Calculated properties

tantalum disilicide (Cmcm) was studied in DFT (r2SCAN), where its lowest q = 0 optical phonon frequency ν_opt (minus sign if imaginary) equals 74.43 cm-1.

YLiGa (P63/mmc) (at 4 GPa) was studied in DFT (r2SCAN), where its lowest q = 0 optical phonon frequency ν_opt (minus sign if imaginary) equals 68.76 cm-1.

Within DFT (PBEsol), Zr3WSi2 (Fmm2) is found to have a lowest q = 0 optical phonon frequency ν_opt (minus sign if imaginary) of 113.7 cm-1, an electron-phonon coupling parameter of 0.401 and an electron mean free path λ (300 K) of 4.610 nm.

Within DFT (PBEsol), Mo4CoSi (I422) is found to have a lowest q = 0 optical phonon frequency ν_opt (minus sign if imaginary) of 123.0 cm-1, a basal-plane ρ_e-ph at 300 K of 77.91 μΩ cm, a phonon-induced electrical resistivity in the c direction at 300 K of 92.78 μΩ cm, an electron-phonon coupling parameter of 0.616 and an electron mean free path λ (300 K) of 1.951 nm.